Computed values

We ran DFT (r2SCAN) on the (211) surface of HfPdAl [Amm2] and found that its surface energy is 2.0 J/m².

We ran r²SCAN+rVV10 with HSE06 band edges on the tetragonal BiOBr (001)/cubic ZnSe (100) heterojunction and found that its valence offset (film less substrate) is -2.43 eV.

When LiAgGa2Se4 [I-4] is calculated with DFT (r2SCAN), the shear modulus is 19 GPa and the Young's modulus is 50 GPa.

When CaCuSi [I41md] is calculated with DFT (r2SCAN), the colour CIELAB (L*) is 82, the colour CIELAB (a*) is -4, the colour CIELAB (b*) is 10 and the colour CIELAB (C*) is 11.